DFT results

ordered Mg0.5Zn0.5O (P-3m1, no. 164), neutral O-site vacancy (V_O) (next to 6 Zn), cell size N_atoms = 48 | DFT (PBEsol) | mean outward shift of the defect site's first shell of neighbours -0.077 Å | largest shift of a host atom 0.080 Å
Sn3Si7 (Cm), neutral Si vacancy (site 1 of 7), 30-atom cell | r2SCAN meta-GGA | mean outward shift of the defect site's first shell of neighbours -0.576 Å | largest shift of a host atom 2.128 Å
Ga2CS (P3m1), neutral Ga vacancy (3-fold site), under +2% of biaxial strain in the (0001) plane (on the ordered crystal's own axes), 36-atom cell | DFT (PBE) | mean outward shift of the defect site's first shell of neighbours 0.380 Å | largest shift of a host atom 0.380 Å
CuPt-ordered Ga2AsSb (R3m), neutral As-on-Ga antisite (next to 1 As and 3 Sb), 28-atom cell | DFT (PBE) | mean outward shift of the defect site's first shell of neighbours 0.114 Å | largest shift of a host atom 0.298 Å
InGa2AlO6 (R3), neutral Al-on-In antisite, 40-atom cell | DFT (PBE) | mean outward shift of the defect site's first shell of neighbours -0.177 Å | largest shift of a host atom 0.252 Å
IrLaSi3 (I4mm, no. 107), neutral Ir-on-Si antisite defect (Ir_Si) (5-fold site), cell size N_atoms = 25 | r2SCAN meta-GGA | mean outward shift of the defect site's first shell of neighbours -0.008 Å | largest shift of a host atom 0.044 Å